{"compound": "kesterite-type Cu₂ZnSnS₄", "method": "r2SCAN+rVV10", "volumetric mass density [g/cm^3]": 4.66, "formation energy with respect to competing phases [meV per atom]": 4, "cohesion energy [eV per atom]": 3.79, "measured": "density 4.61 g/cm³ (tetragonal)"}